compound; space group; method; result
rhombohedral Ag4CaBi2; R-3m; r2SCAN+D3(BJ); "cell volume V (hexagonal axes) 476.5 Å³; number of formula units Z 3"
cubic ScHfIr2; Fm-3m; PET-OMAD-S (machine-learned potential); "cell volume 267.7 Å³; number of atoms in the cell 16"
tetragonal Sr2NbVO6; I4/m; r2SCAN+U; "unit-cell volume 248.6 Å³; number of formula units Z 2"
chalcopyrite AgAlTe2; -; r²SCAN; "unit cell volume 491.4 Å³; number of formula units Z 4; volume per atom 30.71 Å³"